U3Tl2CsS8 (Cm)
functional: r2SCAN+rVV10
hole mass (along a): 3.8 m_e
hole mass (along b): 9.8 m_e

TeO2 glass, electrons trapped by the film itself
functional: HSE06
remark: this method failed its lab check; a learned potential made the glass
standard deviation over sites of the transition level above valence band (0/-1): 0.13 eV
standard deviation over sites of the transition level above valence band (-1/-2): 0.24 eV
standard deviation over sites of the transition level above valence band (0/-2): 0.12 eV

Zn2Au3Ca2 (C2/m)
functional: r2SCAN
plasma frequency: 5.36 eV
rms Fermi velocity: 6.78 ×10⁵ m/s
resistivity times mean free path: 12.9 ×10⁻¹⁶ Ω m²
lowest plasma frequency: 4.53 eV
highest plasma frequency: 5.75 eV
resistivity times mean free path along best axis: 11.4 ×10⁻¹⁶ Ω m²

Ni2Si (Cmcm)
functional: r2SCAN
width of hyperbolic range: 0.00 eV
mean interband ε2 from 800 to 2500 nm: 42